{"formula": "C₁₆H₁₇NO₃S", "sg": "P-1", "xc": "r2SCAN+rVV10", "hole mass (at 2° from a) [m_e]": 11}
{"formula": "Mo₂MnS₄", "sg": "C2/m", "xc": "DFT-r2SCAN", "hole mass (along b) [m_e]": 0.55, "hole mass (at 30° from [101]) [m_e]": 0.81, "hole mass (at 14° from [10−1]) [m_e]": 5.0}
{"formula": "C₁₆H₁₀BrF₃N₂O", "sg": "P-1", "xc": "r2SCAN+rVV10", "hole mass (at 2° from b) [m_e]": 8.8, "hole mass (at 9° from a) [m_e]": 46}
{"formula": "Al₂MgCa₄Si₃O₁₄", "sg": "P1", "xc": "DFT-r2SCAN", "hole mass (along a) [m_e]": 1.9}
{"formula": "BiNbO₄ (bismuth orthoniobate)", "sg": "Cmc2₁", "xc": "DFT-r2SCAN", "hole mass (along a) [m_e]": 0.95, "hole mass (along c) [m_e]": 6.0, "hole mass (along b) [m_e]": 8.8}
{"formula": "C₁₀H₂₄N₂NiO₆", "sg": "C2", "xc": "r2SCAN+rVV10", "hole mass (along b) [m_e]": 3.5, "hole mass (along a) [m_e]": 6.9}
{"formula": "CdAgNaF₄", "sg": "Imma", "xc": "DFT-r2SCAN", "hole mass (along a) [m_e]": 10, "hole mass (along b) [m_e]": 16, "hole mass (along c) [m_e]": 18}
{"formula": "SrBa₂F₆", "sg": "Immm", "xc": "DFT-r2SCAN", "hole mass (along b) [m_e]": 5.5, "hole mass (along a) [m_e]": 6.8, "hole mass (along c) [m_e]": 35}
{"formula": "MnSbS₂Cl", "sg": "Pnma", "xc": "r2SCAN+rVV10", "hole mass (along a) [m_e]": 1.8, "hole mass (along b) [m_e]": 2.1, "hole mass (along c) [m_e]": 4.6}
{"formula": "AlNaSbH", "sg": "R-3m", "xc": "DFT-r2SCAN", "hole mass (in the ab plane) [m_e]": 0.35}
{"formula": "C₇H₆Cl₄N₂O₂", "sg": "Cc", "xc": "r2SCAN+rVV10", "hole mass (at 27° from a) [m_e]": 5.3, "hole mass (at 3° from [101]) [m_e]": 14, "hole mass (along b) [m_e]": 32}
{"formula": "AlSiCN", "sg": "P3m1", "xc": "DFT-r2SCAN", "hole mass (in the ab plane) [m_e]": 0.76, "hole mass (along c) [m_e]": 5.0}
{"formula": "CaMnFeF6", "sg": "P42nm", "xc": "r2SCAN+U", "hole mass (in the ab plane) [m_e]": 32, "hole mass (along c) [m_e]": 12}
{"formula": "NpFeZn₂O₆", "sg": "P-1", "xc": "r2SCAN+U", "hole mass (at 20° from [110]) [m_e]": 3.8, "hole mass (at 20° from [011]) [m_e]": 8.4, "hole mass (at 29° from a) [m_e]": 14}
{"formula": "PaRbSe₂S", "sg": "P4/mmm", "xc": "r2SCAN+rVV10", "hole mass (in the ab plane) [m_e]": 0.32, "hole mass (along c) [m_e]": 23}
{"formula": "La₂SrBr₈", "sg": "C2/m", "xc": "r2SCAN+rVV10", "hole mass (at 20° from [101]) [m_e]": 0.82, "hole mass (along b) [m_e]": 2.2, "hole mass (at 30° from [10−1]) [m_e]": 5.2}